DFT results

When Cs4NaHf3H2F19 in P21/m is calculated with r2SCAN meta-GGA, the mass density is 4.92 g cm⁻³, the E$_{hull}$ (compound itself excluded from the hull) is -8 meV per atom and the crystal binding energy relative to isolated atoms is 5.00 eV per atom.

We ran r²SCANh on orthorhombic TiNiSi and found that its mass density is 5.81 g cm⁻³.

We ran r2SCAN meta-GGA on CaAl$_3$GeS$_5$ in P$\bar{3}$m1 and found that its mass density is 2.59 g cm⁻³, its E$_{hull}$ (compound itself excluded from the hull) is 101 meV per atom and its crystal binding energy relative to isolated atoms is 4.42 eV per atom.

When palladium(II) fluoride in R$\bar{3}$m is calculated with r2SCAN meta-GGA, the mass density is 6.39 g cm⁻³, the E$_{hull}$ (compound itself excluded from the hull) is 235 meV per atom, the crystal binding energy relative to isolated atoms is 3.13 eV per atom and the N(E$_F$) is 0.53 per eV per atom. In the lab, PdF2 (phase not stated) shows a cohesive energy of 3.46 eV per atom (heats of formation). In the lab, PdF2 (tetragonal, P42/mnm) shows a density of 5.8 g/cm³.

We ran r²SCAN+rVV10 on K$_4$NaAs$_2$ in R$\bar{3}$m and found that its mass density is 2.42 g cm⁻³, its E$_{hull}$ (compound itself excluded from the hull) is 16 meV per atom and its crystal binding energy relative to isolated atoms is 2.07 eV per atom.

We ran r2SCAN meta-GGA on Na$_3$Hg in Fm$\bar{3}$m and found that its mass density is 4.05 g cm⁻³, its E$_{hull}$ (compound itself excluded from the hull) is 19 meV per atom, its crystal binding energy relative to isolated atoms is 1.05 eV per atom and its N(E$_F$) is 0.42 per eV per atom. Experiment gives Na3Hg (α, Na3As type, P63/mmc) a density of 3.56 g/cm³ (307 K, X-ray density from lattice parameters).

When CaNb$_2$As$_2$P in P$\bar{3}$m1 is calculated with DFT (PBE), the mass density is 5.71 g cm⁻³, the E$_{hull}$ (compound itself excluded from the hull) is 142 meV per atom, the crystal binding energy relative to isolated atoms is 5.02 eV per atom and the N(E$_F$) is 0.50 per eV per atom.

When LaIrP in I41md is calculated with r2SCAN meta-GGA, the mass density is 9.71 g cm⁻³, the E$_{hull}$ (compound itself excluded from the hull) is 36 meV per atom, the crystal binding energy relative to isolated atoms is 6.14 eV per atom and the N(E$_F$) is 0.53 per eV per atom.

We ran r2SCAN meta-GGA on KBiS2 in R-3m and found that its mass density is 4.75 g cm⁻³, its E$_{hull}$ (compound itself excluded from the hull) is -68 meV per atom and its crystal binding energy relative to isolated atoms is 3.19 eV per atom.

When scandium(III) telluride in Fddd is calculated with r²SCAN+rVV10, the mass density is 5.29 g cm⁻³, the E$_{hull}$ (compound itself excluded from the hull) is -50 meV per atom and the crystal binding energy relative to isolated atoms is 4.63 eV per atom. In experiments on Sc2Te3 (hexagonal), the density is 5.29 g/cm³ (298 K). In experiments on Sc2Te3 (phase not stated), the cohesive energy is 4.38 eV per atom (heats of formation).

We ran r²SCAN+rVV10 on Sn$_2$OI$_2$ in C2/m and found that its mass density is 4.70 g cm⁻³ and its crystal binding energy relative to isolated atoms is 3.34 eV per atom.

When CuZn$_2$InSe$_4$ in I$\bar{4}$ is calculated with r2SCAN meta-GGA, the mass density is 5.49 g cm⁻³, the E$_{hull}$ (compound itself excluded from the hull) is 5 meV per atom and the crystal binding energy relative to isolated atoms is 3.12 eV per atom.